| crystal | space group | functional | energy of formation [eV per atom] |
|---|---|---|---|
| C12H11NO2S2 | No. 2 | r2SCAN+rVV10 | -0.10 |